formula & symmetry & case & theory & result \\
\hline
MgPdCu2 & P4/mmm, #123 & - & r²SCAN & volume-normalized absorption cross section of a small nanosphere in water (400–700 nm) 23 μm²/μm³; volume-normalized absorption cross section of a small nanosphere in water (700–1350 nm) 3.7 μm²/μm³ \\
Ca4ZrN4 & P-1, #2 & - & r²SCAN & volume per atom 17.0 Å^3/atom \\
Pd9Bi2Te & P4/mmm, #123 & - & r²SCAN & real part ε_1 of the complex permittivity for 633 nm light -4.7; imaginary part of the relative permittivity at 633 nm 34 \\
Ba3CaIrO6 & R-3c, #167 & - & r²SCAN & site-resolved magnetic moment (Ir) 0.47 μB \\
ScNbRh2 & P4/mmm, #123 & - & r²SCAN & ε″ (interband, 3 eV) 13; ε″ (interband, 5 eV) 14 \\
CuCdCr4O8 & I-4m2, #119 & - & r²SCAN+U & number of 3d electrons per copper atom in filled states 9.3; occupied Cu 3d band center relative to the valence band maximum -3.68 eV; number of 4d electrons per cadmium atom in filled states 9.9; occupied Cd 4d band center relative to the valence band maximum -7.14 eV; number of 3d electrons per chromium atom in filled states 4.1; occupied Cr 3d band center relative to the valence band maximum -2.24 eV \\
AcAsO & P222_1, #17 & - & r²SCAN & net magnetic moment μ 0.00 Bohr magnetons per atom \\
Pd2GeO6 & C2/m, #12 & electron carriers & HSE06 + spin-orbit coupling & maximum S²σ/τ at 300 K for abs(S) ≥ 100 μV/K 4.5 ×10¹⁰ W/(m K² s) \\